Computed values

Co2NiGa3 (110) in P4/mmm, #123, film thickness 7.9 Å | PBEsol+DMFT | linear specific heat coefficient γ: 22.806 mJ/(mol K²)